Simulation summary

Calculations on monoclinic CsF7Sb2 [C2/c] with DFT-r2SCAN yield a modulus of rigidity (G) of 9.6 GPa, a Young's modulus (Y) of 24.5 GPa, a Poisson ratio (ν) of 0.27, a D_calc of 4.62 g/cm³, a bulk modulus −V(∂P/∂V) of 17.0 GPa and an A^U of 0.38.
With DFT-r2SCAN, we obtain for orthorhombic AlAuCu [Ama2] a closest Cu–Al contact distance of 2.61 Å and a closest Cu–Au contact distance of 2.67 Å.
Calculations on Heusler MgNi2Sb with PBEsol with spin–orbit coupling yield a SC gap of 0.16 meV, a relative spread of the superconducting gap of 110 %, a London penetration depth λL of 44 nm, a SC coherence length (ξ) of 560 nm, an electronic heat capacity coefficient renormalised by electron-phonon coupling of 6.1 mJ/(K² mol of formula units) and a spin-summed density of states at the Fermi energy of 0.42 per eV per atom.
With r2SCAN+rVV10, we obtain for Ba2MgAs2 [Cmc21] (at 600 K) a wavenumber below which vibrational modes carry 50% of the heat current of 34 1/cm and a wavenumber below which vibrational modes carry 90% of the heat current of 85 1/cm.
With r2SCAN+rVV10, we obtain for monoclinic F16Sn7 [C2/c] a B0 of 23 GPa.
With DFT-r2SCAN, we obtain for tetragonal Ni4Si3 [I4/mmm] a D_calc of 7.02 g/cm³, a decomposition energy ΔEd (compound minus competing phases) of 146 meV atom⁻¹, a cohesive energy per atom of 5.01 eV/atom and a density of states at the Fermi energy of 0.35 per eV per atom.
Calculations on monoclinic IrLa2Pt [P21/m] with DFT-r2SCAN yield a mean Bader charge on lanthanum atoms of 1.46 e, a mean Bader charge on iridium atoms of -1.53 e and a mean Bader charge on platinum atoms of -1.39 e.
Calculations on orthorhombic AlPt2RhZn2Zr3 [Amm2] with DFT-r2SCAN yield an interband ε2 at 3 eV of 15 and an interband ε2 at 5 eV of 9.5.
Calculations on orthorhombic CsP7 [Pbcm] with r2SCAN+rVV10 yield a Cs-projected mean phonon frequency of 54 1/cm and a P-projected mean phonon frequency of 283 1/cm.
Calculations on orthorhombic H5LaRu [Immm] with DFT-r2SCAN yield a hole effective mass along [100] of 2.7 mₑ, a hole mass parallel to the c-axis of 3.8 mₑ and a b-axis hole mass mh,b of 6.8 mₑ.
With r2SCAN+rVV10 with HSE06 band edges, we obtain for a praseodymium atom occupying a potassium lattice site in monoclinic Al2As3K3 [P21/m] (Wyck. 2e, frac. coords 0.03 0.25 0.15, defect's lowest-energy growth limit) (remark: further charges may be stable) a midgap formation energy of 2.04 eV.
With DFT-r2SCAN, we obtain for rhombohedral As3GeSc8Te4 [R-3m] a magnitude of the As quadrupole coupling constant of 2.16 MHz and a maximum arsenic nuclear quadrupole resonance (NQR) frequency of 1.10 MHz.